First-principles data

Compound  Space group  System  Functional  Remark  Result
Hf2AsP  R3m  -  r2SCAN meta-GGA  -  real part of the dielectric constant at a wavelength of 633 nm 7.7; imaginary permittivity ε″ at 633 nm 20
K3Tl3ZnF8  R-3m, no. 166  -  HSE06 hybrid DFT  -  calculated band-gap energy 4.71 eV
MgAl2O4 spinel  Fd-3m, no. 227  -  HSE06+D3  the highest polar mode's  zone-center TO phonon frequency 701 cm-1
PdIn2  I4/mcm  +0.8% biaxial strain in the (100) plane  MACE-MPA-0 (machine-learned potential)  without LO-TO splitting  ω_max(Γ) 174 cm-1
Tb5Tl3(100) surface  I4/mcm, no. 140  top layer Tb, then Tl  r2SCAN meta-GGA  -  outward displacement of the outermost Tb atoms relative to the slab centre -0.16 Å
ThAs2  P4/nmm, no. 129  -  r2SCAN meta-GGA  -  thorium electric field gradient (Vzz) 12.2 ×10²¹ V/m²; asymmetry parameter of the electric field gradient at Th 0.00; magnitude of e²qQ/h at the Th site 920 MHz; highest zero-field quadrupole resonance frequency of the Th nuclei 276 MHz
NaAl(CO3)(OH)2  Imma, no. 74  n-type carriers  HSE06+SOC  -  maximum S²σ/τ at 300 K for abs(S) ≥ 100 μV/K 3.1 ×10¹⁰ W/(m K² s); maximum S²σ/τ at 600 K for abs(S) ≥ 100 μV/K 10 ×10¹⁰ W/(m K² s)
CsBiCl14  P1  -  r²SCAN+rVV10  -  elastic tensor component C24 0.0 GPa; elastic tensor component C25 1.3 GPa; elastic tensor component C26 2.5 GPa; elastic tensor component C34 -0.8 GPa; elastic tensor component C35 0.4 GPa; elastic tensor component C36 -0.2 GPa
AgScSeS  R3m, no. 160  -  r2SCAN meta-GGA  -  electronic contribution to the dielectric constant 8.02; ε0 − ε∞ 8.62; index of refraction (n) 2.83; optical birefringence 0.017; reflectance R (hν < Eg) 0.229; clamped-ion polarisability 15.0 Å³ per formula unit
chalcopyrite ZnGeSb2(110) surface  -  -  r2SCAN meta-GGA  -  surface energy γ 0.58 J/m^2
SrP3  C2/m, no. 12  -  HSE06+SOC  -  carrier concentration n = p in the undoped material at 300 K 9.4e+15 cm^-3; carrier concentration n = p in the undoped material at 600 K 6.5e+17 cm^-3; carrier concentration n = p in the undoped material at 900 K 3.8e+18 cm^-3
MgMnSi2O6(010) surface  C2/c, no. 15  top layer MgO2, then MnO2  r²SCAN+U  -  outward displacement of the outermost O atoms relative to the slab centre 0.00 Å; outward displacement of the outermost Mg atoms relative to the slab centre -0.38 Å